Calculated properties

Formula	Symmetry	Case	Method	Conduction band minimum below the vacuum level [eV]
monoclinic SrLaMnTaO6(010) slab	Pc, No. 7	O-terminated, with O and SrO beneath, from the bulk band edges	DFT-HSE06	1.53
monoclinic LaCoC(010) slab	P21/c, No. 14	6.2 Å film	r²SCAN+rVV10	2.34
RbKMgH4	I4mm	(100) surface, 8.1 Å film	r²SCAN+rVV10	0.49
monoclinic ordered CdS0.25Se0.75(010) slab	C2/m, No. 12	3.9 Å film	DFT (LDA)	4.47
tetragonal ordered CdSn0.5Si0.5P2(110) slab	I-4, No. 82	P-terminated, with CdSn beneath, from the bulk band edges	DFT-HSE06	3.71
In2GaSb3	Imm2	(010) surface, 20.3 Å film	DFT-PBEsol	4.26
hexagonal NaICl2(10-10) slab	P63/mmc, No. 194	11.4 Å film	DFT-PBEsol	4.66
Ba3Si2As4	C2/c	(001) surface, 6.5 Å film	HISS+SOC	2.58